Calculated properties

SevenNet-l3i5 (machine-learned potential) predicts that B4P3Bi in No. 38 has a cell volume V (Z = 2) of 218.6 Å³. r2SCAN predicts that Ba3O4 in No. 12 has a cell volume V (28 atoms) of 541.8 Å³. r2SCAN+rVV10 predicts that ZrB in No. 166 has a cell volume V (hexagonal axes, Z = 6) of 165.8 Å³ and a volume per atom of 13.82 Å³. PET-OMat-S (machine-learned potential) gives Ba6SbP5 in No. 157 a cell volume V of 428.1 Å³, a number of atoms in the cell of 12 and a volume per atom of 35.67 Å³. r2SCAN predicts that Er2Li2B2TeO10 in No. 14 has a cell volume V (Z = 2) of 377.4 Å³. LDA predicts that Zn8Mg in No. 139 has a cell volume V of 253.3 Å³, a number of formula units Z of 2 and a volume per atom of 14.07 Å³. r2SCAN gives Ag4La in No. 139 a cell volume V (10 atoms) of 218.7 Å³ and a volume per atom of 21.87 Å³. GAM gives NaNi2In2 in P-1 a cell volume V (Z = 1) of 110.1 Å³ and a volume per atom of 22.02 Å³.